Within r2SCAN+rVV10, monoclinic CeNa3Se6Y2 [No. 12] is found to have a cerium site moment of 1.01 μB.
Within r2SCAN+U+rVV10, triclinic AuBr6MnTl2 [No. 1] is found to have a manganese site moment of 4.06 μB and a gold site moment of -0.05 μB.
hexagonal Ru3SiY2 [No. 194] was studied in r²SCAN, where its yttrium site moment equals -0.09 μB, its ruthenium site moment equals 0.75 μB and its silicon site moment equals -0.03 μB.
tetragonal NiPtRh2 [No. 123] was studied in r²SCAN, where its nickel site moment equals 1.04 μB, its rhodium site moment equals 0.55 μB and its platinum site moment equals 0.25 μB.